DFT results

PET-OMat-S (machine-learned potential) predicts that Mg5Se4Te (space group R3m) has a unit cell volume (hexagonal axes, 30 atoms) of 851.4 Å³.
r²SCAN predicts that MgAl3ZrN5 (space group R3m) has a unit cell volume (hexagonal axes) of 328.5 Å³ and a number of formula units Z of 3.
r²SCAN gives Ni2O6SbSc (space group R3) a unit cell volume (hexagonal axes, Z = 3) of 324.0 Å³.
r²SCAN gives Ba5Mg2Zn (space group Pbam) a unit cell volume of 714.7 Å³ and a number of formula units Z of 2.
BLYP gives Hf4S7Se (space group R3m) a unit cell volume (hexagonal axes, 36 atoms) of 897.9 Å³.
GGA-PBE gives BCOs (space group P-6m2) a unit cell volume of 28.13 Å³ and a number of atoms in the cell of 3.
optB88-vdW gives Au2Cd (space group Immm) a unit cell volume of 114.4 Å³ and a number of formula units Z of 2.
DFT-LDA gives CuPbSTe (space group R3m) a unit cell volume (hexagonal axes, 12 atoms) of 283.6 Å³.
SevenNet-0 (machine-learned potential) predicts that Mn2O6SnTi (space group R3) has a unit cell volume (hexagonal axes) of 358.1 Å³, a number of atoms in the cell of 30 and a volume per atom of 11.94 Å³.
r²SCAN gives MgSSeZn (space group P3m1) a unit cell volume of 181.6 Å³ and a number of formula units Z of 2.
HSE predicts that Al2MgO6Ti (space group R3) has a unit cell volume (hexagonal axes) of 276.6 Å³ and a number of formula units Z of 3.
PET-OMAD-S (machine-learned potential) gives Li2Se3Si (space group Cmc2_1) a unit cell volume of 542.2 Å³ and a number of atoms in the cell of 24.
OFR2 gives half-Heusler HfPdSn (space group F-43m) a unit cell volume of 248.4 Å³, a number of atoms in the cell of 12 and a volume per atom of 20.70 Å³.
HSE gives Ga5ZnZr2 (space group Cmmm) a unit cell volume of 277.0 Å³ and a number of formula units Z of 2.
GGA-PBE gives UNb3 (space group P4/mmm) a unit cell volume of 76.20 Å³, a number of atoms in the cell of 4 and a volume per atom of 19.05 Å³.
PET-OMat-S (machine-learned potential) predicts that Al5Mn3 (space group Cmmm) has a unit cell volume (16 atoms) of 220.4 Å³ and a volume per atom of 13.77 Å³.
GGA-PBEsol gives HgMg3Se3Te (space group P3m1) a unit cell volume (8 atoms) of 226.1 Å³.
rigid-ion Morse (force field) gives MgO4Zn3 (space group Cm) a unit cell volume of 375.6 Å³ and a number of formula units Z of 4.
rev-vdW-DF2 predicts that BiSbTe3 (space group R3m) has a unit cell volume (hexagonal axes, 15 atoms) of 512.8 Å³ and a volume per atom of 34.19 Å³.
r²SCAN predicts that Cd4MgS4Te (space group I-4m2) has a unit cell volume (20 atoms) of 531.2 Å³.
GGA-PBEsol gives F3Y (space group R-3c) a unit cell volume (hexagonal axes, Z = 6) of 486.7 Å³.
PET-MAD-S 1.6 (machine-learned potential) predicts that AgAuPt2W2 (space group Imma) has a unit cell volume (24 atoms) of 387.7 Å³.
GGA-PBE gives VFeP (space group Pnma) a unit cell volume of 137.3 Å³ and a number of atoms in the cell of 12.
MACE-MPA-0 (machine-learned potential) gives NiCu (space group P-3m1) a unit cell volume (4 atoms) of 45.45 Å³.
GGA-PBEsol predicts that Mo2TaW (space group P4/mmm) has a unit cell volume of 63.62 Å³ and a number of atoms in the cell of 4.
r²SCAN predicts that Cu6LaY2 (space group P6/mmm) has a unit cell volume (Z = 1) of 170.5 Å³.
DFT-LDA predicts that LaP2Ru2 (space group Fmmm) has a unit cell volume (20 atoms) of 335.8 Å³.
DFT-LDA gives MgO2Zn (space group Pm) a unit cell volume of 185.1 Å³ and a number of formula units Z of 4.
CHGNet 0.3.0 (machine-learned potential) gives AgBiCl6Cs2 double perovskite (space group Fm-3m) a unit cell volume (Z = 4) of 1313 Å³ and a volume per atom of 32.81 Å³.
r²SCAN gives hexagonal HfPRu a unit cell volume of 134.0 Å³, a number of atoms in the cell of 9 and a volume per atom of 14.89 Å³.
r²SCAN+rVV10 gives Br2ClCsGe (space group P3m1) a unit cell volume (Z = 3) of 503.7 Å³ and a volume per atom of 33.58 Å³.
GGA-PBEsol gives GeSi8Sn3 (space group P31m) a unit cell volume (Z = 1) of 282.6 Å³ and a volume per atom of 23.55 Å³.